DFT results

When Mn5Au (space group P-62m, no. 189) is calculated with SevenNet-l3i5 (machine-learned potential) (remark: without LO-TO splitting), the highest-frequency Γ mode without LO–TO splitting is 176 cm-1.